DFT results

MACE-MPA-0 (machine-learned potential) gives PdFeOTe (P4/nmm) (remark: doubtful: this method may have relaxed the cell to another structure than the given one) a K<sub>0</sub> of 91 GPa.